Calculated properties

- CsAu3S2 in P63/mmc: HSEsol computed smallest direct band-gap energy Eg,dir 2.10 eV, computed SOC-corrected band gap 1.94 eV, ρ_calc 6.02 g/cm^3, ΔE vs. competing phases 42 meV/atom
- Al3BO6 in P1: r2SCAN meta-GGA computed smallest direct band-gap energy Eg,dir 5.96 eV
- CsAlCl4 in I4/mcm, tetragonal: HSE06 hybrid DFT computed smallest direct band-gap energy Eg,dir 6.62 eV
- Ba3TiS5 in I4/mcm, tetragonal: HSE06 hybrid DFT computed smallest direct band-gap energy Eg,dir 2.21 eV
- Ra2BiNbO6 in I4/m: HSE06 hybrid DFT computed smallest direct band-gap energy Eg,dir 3.37 eV
- Rb2PbGeBr6 in Pc: HSE06 hybrid DFT computed smallest direct band-gap energy Eg,dir 2.86 eV
- Co4Mn11O24 in Cm: r2SCAN+U computed smallest direct band-gap energy Eg,dir 0.90 eV
- Y2GeI2 in R-3m: r2SCAN+D4 computed smallest direct band-gap energy Eg,dir 0.81 eV